Simulation summary

1. Ga2Y2BN5 (Imm2): DFT (PBEsol) volume of the unit cell 247.5 Å³, number of formula units Z 2
2. intermetallic Zr$_4$Ru$_2$In$_5$ (P2/m, No. 10): r2SCAN meta-GGA cell volume (Z = 1) 233.4 Å³
3. W3MoO12 (P4/mmm): DFT (PBE) unit cell volume 225.4 Å³, number of atoms in the cell 16, volume per atom 14.08 Å³
4. AgNi$_2$GaF$_8$ (silver nickel gallium fluoride) (Cmmm, No. 65): HSE06 hybrid DFT unit cell volume 299.0 Å³, number of formula units Z 2
5. NaLaSe$_2$ (sodium lanthanum selenide) (R$\bar{3}$m, No. 166): DFT (PBEsol) cell volume V (hexagonal axes, Z = 3) 332.3 Å³
6. Cs$_2$CrF$_5$ (cesium chromium fluoride) (P4/mmm, No. 123): DFT (PBEsol) volume of the conventional unit cell (Z = 1) 168.0 Å³
7. Y$_2$C (yttrium carbide) (P$\bar{3}$m1, No. 164): DFT (PBEsol) unit-cell volume (Z = 1) 67.36 Å³, volume per atom 22.45 Å³
8. mimetite (Pb$_5$(AsO$_4$)$_3$Cl): r2SCAN meta-GGA unit cell volume (Z = 2) 681.7 Å³
9. TiGeN$_2$O (Cc, No. 9): MACE-MPA-0+D3(BJ) (machine-learned potential) cell volume 302.7 Å³, number of formula units Z 4
10. BaFeAlTe$_4$ (barium iron aluminum telluride) (Imm2, No. 44): r2SCAN meta-GGA unit cell volume 472.6 Å³, number of formula units Z 2
11. Cd$_3$In$_3$As$_2$PSe$_3$ (Cm, No. 8): r2SCAN meta-GGA cell volume V 675.8 Å³, number of formula units Z 2, volume per atom 28.16 Å³
12. CoNiB (Fmmm): SevenNet-l3i5 (machine-learned potential) unit cell volume (24 atoms) 210.0 Å³